Compound	Space group	Functional	Result
Al1 Ba2 O6 W1	Fm$\bar{3}$m	r2SCAN meta-GGA	volume of the unit cell (40 atoms) 498.9 Å³
In3B5Sb8	P3m1	PBE+D3(BJ)	volume of the unit cell (Z = 1) 339.2 Å³; volume per atom 21.20 Å³
LiTl2GaF6	R-3m	r2SCAN meta-GGA	volume of the unit cell (hexagonal axes) 848.4 Å³; number of atoms in the cell 60
Br4 Cl1 La1 O4	P$\bar{1}$	r²SCAN+rVV10	volume of the unit cell (20 atoms) 449.8 Å³